DFT results

Ba₃SiO₅ in I4/mcm, #140 by MPB, on r²SCAN with the gap of HSE06 -> lower wavelength bound of a waveguide's anomalous-dispersion regime 598 nm